Computed values

Crystal & Space group & Case & Method & Result \\
\hline
Zr6TaRh5 & Immm & - & r²SCAN & computed band gap with spin-orbit coupling 0.00 eV \\
Ta1.75Nb0.25O5 & C2/c & random alloy & HSE & computed band gap with spin-orbit coupling 4.50 eV; computed least direct gap 4.85 eV; computed gap bowing 1.33 eV; bowing with spin-orbit coupling 1.22 eV \\
CuAl$_{0.25}$Ga$_{0.75}$S$_{2}$ & I$\bar{4}$2d, #122 & chemically disordered alloy & HSE & computed band gap with spin-orbit coupling 2.33 eV; computed gap bowing 0.31 eV \\
Cr1 Pt6 V1 & P$\bar{6}$m2, #187 & - & r²SCAN & computed band gap with spin-orbit coupling 0.00 eV \\
Cd0.625Zn0.375GeP2 & I-42d & random alloy & HSE & computed band gap with spin-orbit coupling 1.81 eV \\
Ag3 Au1 Pt3 & P6$_{3}$/m, #176 & - & r²SCAN & computed band gap with spin-orbit coupling 0.00 eV \\
Cr2 Ge1 Te6 V1 & R3, #146 & - & r²SCAN+rVV10 & computed band gap with spin-orbit coupling 0.00 eV \\
Bi7 Cl8 O8 Pb1 & Pmm2, #25 & - & HSE06+D3 & computed band gap with spin-orbit coupling 1.49 eV; density 7.94 g/cm³; energy above competing phases 31 meV/atom \\
K2Tl(CO3)2 & C2/m & - & r²SCAN & computed band gap with spin-orbit coupling 0.00 eV \\
Al$_{0.969}$B$_{0.031}$As & F$\bar{4}$3m, #216 & chemically disordered alloy & HSE & computed band gap with spin-orbit coupling 1.96 eV; least direct gap at the points calculated 2.86 eV; computed gap bowing 1.28 eV \\
La4 N10 W3 & I4/mmm, #139 & - & HSE & computed band gap with spin-orbit coupling 0.00 eV \\
Bi3 La1 O16 V4 & C222, #21 & - & HSE & computed band gap with spin-orbit coupling 3.71 eV \\
Ni2 Ta1 Te2 & Pnma, #62 & - & HSE & computed band gap with spin-orbit coupling 0.00 eV \\
Ge1 Sc4 Se1 Te2 & P2/m, #10 & - & HSE & computed band gap with spin-orbit coupling 0.00 eV \\
Ba1 Ge2 Te4 & I4/m, #87 & - & HSE & computed band gap with spin-orbit coupling 0.00 eV \\